Computed values

Formula & Symmetry & System & Functional & Surface energy [J/m²] \\
\hline
Zn4BeS5 & I-4m2 & (101) surface & r²SCAN & 0.66 \\